Computed values

tetragonal LaTa$_2$Ru$_2$ (I4/mmm); DFT-r2SCAN; energy above hull (E$_{hull}$) 86 meV per atom; cohesive energy E$_c$ 6.77 eV atom⁻¹; electronic density of states at the Fermi level N(E$_F$) 0.74 per eV per atom; bare linear specific-heat coefficient γ$_b$ 8.70 mJ/(mol K²); mass per unit volume 11.18 g/cm3; SOC-corrected formation energy -0.293 eV atom⁻¹
cubic LuRh$_3$ (Pm$\bar{3}$m); DFT-r2SCAN; energy above hull (E$_{hull}$) 14 meV per atom; cohesive energy E$_c$ 5.74 eV atom⁻¹; electronic density of states at the Fermi level N(E$_F$) 0.91 per eV per atom; bare linear specific-heat coefficient γ$_b$ 8.52 mJ/(mol K²); mass per unit volume 12.81 g/cm3
cubic Sr$_4$Sb$_3$ (I$\bar{4}$3d); r²SCAN+rVV10; energy above hull (E$_{hull}$) 30 meV per atom; cohesive energy E$_c$ 3.54 eV atom⁻¹; electronic density of states at the Fermi level N(E$_F$) 0.84 per eV per atom; bare linear specific-heat coefficient γ$_b$ 13.86 mJ/(mol K²); mass per unit volume 4.83 g/cm3; SOC-corrected formation energy -1.236 eV atom⁻¹
orthorhombic Sr$_3$CaRh (C222$_1$); r²SCAN+rVV10; energy above hull (E$_{hull}$) 31 meV per atom; cohesive energy E$_c$ 2.93 eV atom⁻¹; electronic density of states at the Fermi level N(E$_F$) 0.64 per eV per atom; bare linear specific-heat coefficient γ$_b$ 7.55 mJ/(mol K²); mass per unit volume 3.26 g/cm3
Ti2TaNb2B6 (Cmmm); DFT-r2SCAN; energy above hull (E$_{hull}$) 26 meV per atom; cohesive energy E$_c$ 7.04 eV atom⁻¹; electronic density of states at the Fermi level N(E$_F$) 0.19 per eV per atom; bare linear specific-heat coefficient γ$_b$ 5.0 mJ/(mol K²); mass per unit volume 7.64 g/cm3; SOC-corrected formation energy -0.919 eV atom⁻¹
monoclinic Pt$_2$AuAl$_4$ (C2/m); DFT-r2SCAN; energy above hull (E$_{hull}$) 115 meV per atom; cohesive energy E$_c$ 4.94 eV atom⁻¹; electronic density of states at the Fermi level N(E$_F$) 0.30 per eV per atom; bare linear specific-heat coefficient γ$_b$ 5.04 mJ/(mol K²); mass per unit volume 9.59 g/cm3; SOC-corrected formation energy -0.773 eV atom⁻¹
hexagonal Y$_3$ZnGa$_3$Sn$_2$ (P$\bar{6}$2m); DFT-r2SCAN; energy above hull (E$_{hull}$) 139 meV per atom; cohesive energy E$_c$ 3.79 eV atom⁻¹; electronic density of states at the Fermi level N(E$_F$) 0.37 per eV per atom; bare linear specific-heat coefficient γ$_b$ 7.92 mJ/(mol K²); mass per unit volume 6.47 g/cm3; SOC-corrected formation energy -0.584 eV atom⁻¹
orthorhombic Ca$_2$Cu$_3$Si$_5$ (Ibam); DFT-r2SCAN; energy above hull (E$_{hull}$) 51 meV per atom; cohesive energy E$_c$ 4.27 eV atom⁻¹; electronic density of states at the Fermi level N(E$_F$) 0.22 per eV per atom; bare linear specific-heat coefficient γ$_b$ 5.3 mJ/(mol K²); mass per unit volume 4.22 g/cm3
tetragonal Ca$_2$Pt$_4$AuGe$_3$ (P$\bar{4}$m2); DFT-r2SCAN; energy above hull (E$_{hull}$) 56 meV per atom; cohesive energy E$_c$ 4.95 eV atom⁻¹; electronic density of states at the Fermi level N(E$_F$) 0.51 per eV per atom; bare linear specific-heat coefficient γ$_b$ 12.1 mJ/(mol K²); mass per unit volume 11.11 g/cm3; SOC-corrected formation energy -0.728 eV atom⁻¹
orthorhombic Sc$_2$InO (Cmcm); DFT-r2SCAN; energy above hull (E$_{hull}$) 31 meV per atom; cohesive energy E$_c$ 5.21 eV atom⁻¹; electronic density of states at the Fermi level N(E$_F$) 0.41 per eV per atom; bare linear specific-heat coefficient γ$_b$ 3.88 mJ/(mol K²); mass per unit volume 5.24 g/cm3
Sn6PoSe5 (C2/m); r²SCAN+rVV10; energy above hull (E$_{hull}$) 55 meV per atom; cohesive energy E$_c$ 3.43 eV atom⁻¹; electronic density of states at the Fermi level N(E$_F$) 0.002 per eV per atom; bare linear specific-heat coefficient γ$_b$ 0.06 mJ/(mol K²); mass per unit volume 6.52 g/cm3; SOC-corrected formation energy -0.345 eV atom⁻¹
orthorhombic SrNi$_4$C$_2$ (Cmmm); DFT-r2SCAN; energy above hull (E$_{hull}$) 119 meV per atom; cohesive energy E$_c$ 5.08 eV atom⁻¹; electronic density of states at the Fermi level N(E$_F$) 0.34 per eV per atom; bare linear specific-heat coefficient γ$_b$ 5.67 mJ/(mol K²); mass per unit volume 6.71 g/cm3